Computed values

(110) O4SiZn2-II surface | r²SCAN+rVV10 (remark: about 1.3 eV less on a face of like energy) | surface semilocal ionisation energy 8.12 eV | surface semilocal electron affinity 4.74 eV